First-principles data

[r²SCAN+rVV10] monoclinic Bi2Cu [C2/m]: nearest-neighbour Cu–Cu distance = 2.59 Å, Cu–Bi nearest-neighbor distance = 2.81 Å
[r²SCAN+rVV10] Ta2NbTe2S4 [P3m1]: Ta–S nearest-neighbor distance = 2.48 Å, Nb–Te nearest-neighbor distance = 2.79 Å
[r²SCAN+U] CsCrF6 [R-3m]: Cr–F nearest-neighbor distance = 1.77 Å, Cs–F nearest-neighbor distance = 3.11 Å
[r²SCAN+rVV10] monoclinic MgNaKCl4 [P2_1/m]: Mg–Cl nearest-neighbor distance = 2.30 Å, Na–Cl nearest-neighbor distance = 2.80 Å, K–Cl nearest-neighbor distance = 3.01 Å
[r²SCAN+U] monoclinic NpCs4Br7 [C2/m]: Np–Br nearest-neighbor distance = 2.86 Å, Cs–Br nearest-neighbor distance = 3.53 Å
[r²SCAN+rVV10] monoclinic AuK2AsS4 [P2_1/m]: As–S nearest-neighbor distance = 2.14 Å, Au–S nearest-neighbor distance = 2.30 Å, K–S nearest-neighbor distance = 3.17 Å
[r²SCAN+rVV10] monoclinic PuAgCs2I6 [C2/m]: Ag–I nearest-neighbor distance = 3.01 Å, Pu–I nearest-neighbor distance = 3.07 Å, Cs–I nearest-neighbor distance = 4.06 Å
[DFT-r2SCAN] orthorhombic NiLa2 [Cmcm]: La–Ni nearest-neighbor distance = 2.78 Å
[DFT-r2SCAN] tetragonal AgPt2Pd3 [P4/mmm]: Pd–Pt nearest-neighbor distance = 2.77 Å, nearest-neighbour Ag–Ag distance = 2.78 Å
[DFT-r2SCAN] orthorhombic ZnRh2Ti2 [Immm]: Ti–Rh nearest-neighbor distance = 2.50 Å, Rh–Zn nearest-neighbor distance = 2.54 Å
[DFT-r2SCAN] monoclinic HgCaK2F6 [P2_1/c]: Ca–F nearest-neighbor distance = 2.24 Å, Hg–F nearest-neighbor distance = 2.30 Å, K–F nearest-neighbor distance = 2.64 Å
[r²SCAN+rVV10] Cs2Sr3I8 [C2/m]: Sr–I nearest-neighbor distance = 3.24 Å, Cs–I nearest-neighbor distance = 3.76 Å
[DFT-r2SCAN] orthorhombic Ag2PdLa3 [Cmmm]: La–Pd nearest-neighbor distance = 3.09 Å, La–Ag nearest-neighbor distance = 3.24 Å
[DFT-r2SCAN] monoclinic GaZn4Ag8 [C2/m]: nearest-neighbour Zn–Zn distance = 2.64 Å, Ag–Zn nearest-neighbor distance = 2.73 Å, Ag–Ga nearest-neighbor distance = 2.77 Å, nearest-neighbour Ag–Ag distance = 2.80 Å
[DFT-r2SCAN] rhombohedral Al9Ni3Gd [R32]: Ni–Al nearest-neighbor distance = 2.31 Å, Gd–Al nearest-neighbor distance = 2.98 Å
[r²SCAN+U] monoclinic V3O7 [C2/c]: V–O nearest-neighbor distance = 1.57 Å
[DFT-r2SCAN] hexagonal Co3UB2 [P6/mmm]: Co–B nearest-neighbor distance = 2.07 Å, U–B nearest-neighbor distance = 2.86 Å
[DFT-r2SCAN] monoclinic Hf2Te [C2/m]: Hf–Te nearest-neighbor distance = 2.90 Å, nearest-neighbour Hf–Hf distance = 3.01 Å
[DFT-r2SCAN] tetragonal ReAc2O5 [I4/m]: Re–O nearest-neighbor distance = 1.93 Å, Ac–O nearest-neighbor distance = 2.50 Å
[r²SCAN+rVV10] triclinic C12H16N2O5S [P-1]: H–N nearest-neighbor distance = 1.02 Å, H–O nearest-neighbor distance = 1.03 Å, C–H nearest-neighbor distance = 1.08 Å, C–O nearest-neighbor distance = 1.22 Å, nearest-neighbour C–C distance = 1.38 Å, O–S nearest-neighbor distance = 1.44 Å
[DFT-r2SCAN] TiV2Fe [Immm]: Ti–Fe nearest-neighbor distance = 2.50 Å, nearest-neighbour V–V distance = 2.51 Å
[r²SCAN+rVV10] tetragonal BiSn2Y [P4/mmm]: nearest-neighbour Sn–Sn distance = 3.24 Å, Y–Bi nearest-neighbor distance = 3.24 Å
[DFT-r2SCAN] tetragonal NiMnYC2 [I-4m2]: Mn–C nearest-neighbor distance = 1.95 Å, Ni–C nearest-neighbor distance = 1.95 Å, Y–C nearest-neighbor distance = 2.82 Å
[DFT-r2SCAN] tetragonal Pt2Rh4Sc2B [I4/mmm]: Rh–B nearest-neighbor distance = 2.06 Å, Pt–B nearest-neighbor distance = 2.07 Å, Sc–Rh nearest-neighbor distance = 2.83 Å